Calculated properties

Compound	Symmetry	System	Method	Remark	Result
YZn$_{3}$Si	I4mm, #107	-	r2SCAN	-	K$_{0}$ 94 GPa
CuBO$_{2}$	I$\bar{4}$2d, #122	copper vacancy defect	r2SCAN with HSE06 band edges	further charges may be stable; Its formation energy is below zero at every Fermi level, so either the crystal takes up this defect in bulk, or a competing phase that would limit it isn't listed	zero-phonon line energy E$_{ZPL}$ for capture of an electron by the defect with charge 0 1.80 eV; structural relaxation energy after a defect of charge 0 captures an electron 0.71 eV; mean energy of the phonons coupled to electron capture by a center of charge 0 88 meV; lower-bound Huang-Rhys factor for capture of an electron by the defect with charge 0 8.1; classical energy barrier to non-radiative electron capture by the defect in charge state 0 0.42 eV; emission maximum assuming radiative electron capture by a center of charge 0 1.09 eV
ScNbMoGa	P4mm	-0.5% biaxial strain in the (110) plane	HISS	-	lowest ω$_{opt}$(Γ) (< 0 if imaginary) 91.19 1/cm
Dy$_{3}$InSe$_{2}$	P$\bar{3}$m1, #164	-	r2SCAN+rVV10	4f levels left out	calculated bandgap energy 0.0 eV